* Ir$_2$Ni [P-3m1, #164], +1.5% isotropic strain within the (11-20) plane: DFT-r2SCAN strain along the (11-20) plane normal -0.870 %